Simulation summary

## CdSnGeZnO4 (Pm)
r2SCAN meta-GGA results
unit-cell volume: 116.2 Å³
number of formula units Z: 1
volume per atom: 14.53 Å³

## FeAl (Pm-3m)
HSEsol results
volume of the unit cell: 26.12 Å³
number of atoms in the cell: 2
volume per atom: 13.06 Å³

## SnLiNO (R3m)
r2SCAN meta-GGA results
cell volume (hexagonal axes): 158.2 Å³
number of atoms in the cell: 12

## MnZrP (Pnma)
DFT (PBE) results
cell volume (Z = 4): 175.7 Å³

## Rb3Pr2PmO6 (C2/m)
r2SCAN meta-GGA results
volume of the conventional unit cell (24 atoms): 457.2 Å³
volume per atom: 19.05 Å³

## CuLaSb (P63/mmc)
r2SCAN meta-GGA results
unit-cell volume (Z = 4): 298.3 Å³

## L12 Pd3Au (Pm-3m)
MACE-MPA-0 (machine-learned potential) results
cell volume (4 atoms): 64.25 Å³

## wurtzite HgSe (P63mc)
PBE+D3(BJ) results
cell volume: 119.4 Å³
number of atoms in the cell: 4